RbLiS [P4/nmm]; r²SCAN+rVV10; unit cell volume: 138.3 Å³; number of formula units Z: 2
MgTiV$_2$N$_4$ [Pnnm, No. 58]; DFT (r2SCAN); unit cell volume (16 atoms): 142.4 Å³
CaRu$_2$HfO$_6$ [R32, No. 155]; SevenNet-l3i5 (machine-learned potential); cell volume (hexagonal axes, Z = 3): 342.4 Å³
Ca3WO6 [P21/c]; r²SCANh; unit cell volume: 255.4 Å³; number of atoms in the cell: 20; volume per atom: 12.77 Å³
HgTh2N2Se2 [P-4m2]; hybrid DFT (HSE06); cell volume: 313.7 Å³; number of formula units Z: 2; volume per atom: 22.41 Å³
In3NAs2 [I-4m2]; DFT-PBE; cell volume (Z = 2): 290.7 Å³
Ta$_2$Ag$_9$Ni [P4/mmm, No. 123]; SevenNet-0 (machine-learned potential) (remark: doubtful: it relaxed to a cell whose proportions differ from the given one's by over 8%); volume of the unit cell: 210.8 Å³; number of atoms in the cell: 12
monoclinic tungsten trioxide [P2$_1$/c, No. 14]; DFT-PBE; unit-cell volume (32 atoms): 459.3 Å³; volume per atom: 14.35 Å³